Calculated properties

With DFT-HSE06, we obtain for CoB (I4_1/amd) a unit cell volume (Z = 8) of 120.4 Å³ and a volume per atom of 7.523 Å³.
With DFT-r2SCAN, we obtain for K2CuAuCl2Br4 (I4/mmm) a unit-cell volume (20 atoms) of 585.4 Å³.
With DFT-r2SCAN, we obtain for Sc8NSe4S3 (R-3m) a cell volume (hexagonal axes, 48 atoms) of 873.1 Å³ and a volume per atom of 18.19 Å³.
With MACE-MPA-0+D3(BJ) (machine-learned potential), we obtain for BaSrTi2O6 (I4mm) a unit-cell volume of 250.9 Å³ and a number of atoms in the cell of 20.